Calculated properties

1. monoclinic nickel phosphorus triselenide in #12: r²SCAN+rVV10 field gradient Vzz (Ni) -0.36 ×10²¹ V/m², field gradient's asymmetry (Ni) 0.94, quadrupole coupling size (Ni) 1.42 MHz, highest NQR line (Ni) 0.806 MHz, field gradient Vzz (P) -0.79 ×10²¹ V/m², field gradient's asymmetry (P) 0.09
2. monoclinic manganese orthoarsenate in #14: r²SCAN+U field gradient Vzz (As) -1.79 ×10²¹ V/m², field gradient's asymmetry (As) 0.94, quadrupole coupling size (As) 13.5 MHz, highest NQR line (As) 7.65 MHz
3. orthorhombic La2 Mo1 O12 Te3 in #62: DFT (r2SCAN) field gradient Vzz (La) -9.07 ×10²¹ V/m², field gradient's asymmetry (La) 0.95, quadrupole coupling size (La) 45.2 MHz, highest NQR line (La) 8.74 MHz, field gradient Vzz (Mo) -2.44 ×10²¹ V/m², field gradient's asymmetry (Mo) 0.05
4. tetragonal Pt1 Rh9 V2 in #123: DFT (r2SCAN) field gradient Vzz (V) -0.40 ×10²¹ V/m², field gradient's asymmetry (V) 0.00, quadrupole coupling size (V) 0.506 MHz, highest NQR line (V) 0.108 MHz
5. orthorhombic Pd3 Sc2 Si5 in #72: DFT (r2SCAN) field gradient Vzz (Sc) -2.02 ×10²¹ V/m², field gradient's asymmetry (Sc) 0.77, quadrupole coupling size (Sc) 10.7 MHz, highest NQR line (Sc) 2.16 MHz
6. rhombohedral Ga1 Ni1 Pd1 Sr1 in #160: DFT (r2SCAN) field gradient Vzz (Sr) -9.19 ×10²¹ V/m², field gradient's asymmetry (Sr) 0.00, quadrupole coupling size (Sr) 67.8 MHz, highest NQR line (Sr) 11.3 MHz, field gradient Vzz (Ni) 2.71 ×10²¹ V/m², field gradient's asymmetry (Ni) 0.00
7. Ba2YPuS6 in P21/c: r²SCAN+rVV10 field gradient Vzz (Ba) -4.32 ×10²¹ V/m², field gradient's asymmetry (Ba) 0.36, quadrupole coupling size (Ba) 24.6 MHz, highest NQR line (Ba) 12.6 MHz, field gradient Vzz (Y) 1.00 ×10²¹ V/m², field gradient's asymmetry (Y) 0.56
8. tetragonal Ir2 La1 Sc1 Ta1 in #119: DFT (r2SCAN) field gradient Vzz (La) 5.84 ×10²¹ V/m², field gradient's asymmetry (La) 0.00, quadrupole coupling size (La) 29.1 MHz, highest NQR line (La) 6.24 MHz, field gradient Vzz (Sc) 4.87 ×10²¹ V/m², field gradient's asymmetry (Sc) 0.00